Computed values

Q: What does r2SCAN+rVV10 give for 1T-TiTe₂?
A: The a-axis thermal pressure coefficient at 300 K is 1.8 MPa/K, the thermal pressure slope ∂Pth/∂T along b at 300 K is 1.8 MPa/K and the ∂Pc/∂T at constant strain at 300 K is 1.2 MPa/K.

Q: What does r2SCAN give for D022 Al₃V?
A: The a-axis thermal pressure coefficient at 300 K is 3.5 MPa/K, the thermal pressure slope ∂Pth/∂T along b at 300 K is 3.5 MPa/K and the ∂Pc/∂T at constant strain at 300 K is 3.9 MPa/K.

Task: estimate the r2SCAN result for Nb₄BaO₆ (P4/mmm).
Answer: a-axis thermal pressure coefficient at 300 K 4.0 MPa/K, thermal pressure slope ∂Pth/∂T along b at 300 K 4.0 MPa/K and ∂Pc/∂T at constant strain at 300 K 3.8 MPa/K

Task: estimate the r2SCAN result for L10 CuNi.
Answer: a-axis thermal pressure coefficient at 300 K 7.1 MPa/K, thermal pressure slope ∂Pth/∂T along b at 300 K 7.1 MPa/K and ∂Pc/∂T at constant strain at 300 K 7.4 MPa/K